DFT results

r²SCAN predicts that LaSc₂MgPd₄ (R3̄m, no. 166) has a ⟨V_Bader⟩(La) of 23.1 Å³, a ⟨V_Bader⟩(Sc) of 11.4 Å³, a ⟨V_Bader⟩(Mg) of 5.6 Å³ and a ⟨V_Bader⟩(Pd) of 26.8 Å³. r²SCAN gives K₂TlLaO₄ (P2/m, no. 10) a minimum Tl–O interatomic distance of 2.37 Å, a minimum La–O interatomic distance of 2.42 Å and a minimum K–O interatomic distance of 2.73 Å. r²SCAN predicts that LaPtAlGe₂ (I4mm, no. 107) has a Fermi-level DOS including spin-orbit effects of 0.37 per eV per atom. r²SCAN predicts that Y₂Zn₆In (P3̄m1, no. 164) has an unscreened free-carrier plasma energy ħω_p of 4.81 eV, a minimum unscreened ħω_p over polarizations of 4.69 eV, a lowest plasmon energy of 12.96 eV, a quasi-static Q_LSPR (−ε1/ε2) at 633 nm of 0.39, a solar energy absorption of an opaque layer of 34 % and a visible transmittance T_vis at a film thickness of 10 nm of 26 %. r2SCAN+rVV10 predicts that Cs₂PaCl₆ (P3̄m1, no. 164) has a mean energy of the filled chlorine 3p states measured from the valence band edge of -4.09 eV. r2SCAN+rVV10 predicts that NiGa₂Se₄ (P3̄m1, no. 164) has a zz component of the Ni electric-field-gradient tensor in its principal axis system of 1.47 ×10²¹ V/m², a Ni-site field-gradient asymmetry parameter of 0.16, a magnitude of e²qQ/h at the Ni site of 5.77 MHz, a highest-frequency Ni NQR line of 2.90 MHz, a zz component of the Ga electric-field-gradient tensor in its principal axis system of -5.95 ×10²¹ V/m² and a Ga-site field-gradient asymmetry parameter of 0.03. r2SCAN+rVV10 with HSE06 band edges gives a cubic ZrO₂(111)/orthorhombic Zn₂SnO₄(101) [spinel (111)] stack a hole barrier from the film into the substrate of -2.50 eV and an electron barrier from the substrate into the film of -0.32 eV. r²SCAN gives La₃Ge₆N₁₁ (P4bm, no. 100) an rms atomic displacement of lanthanum per Cartesian direction at 298 K of 0.075 Å, an rms atomic displacement of germanium per Cartesian direction at 298 K of 0.059 Å and an rms atomic displacement of nitrogen per Cartesian direction at 298 K of 0.086 Å.